{"formula": "AlN", "sg": "F-43m", "xc": "Meep, on r2SCAN with the gap of HSE06", "extinction ratio of the wire-grid polarizer at 365 nm [dB]": 0.0, "WGP transmittance T at λ = 365 nm [%]": 96}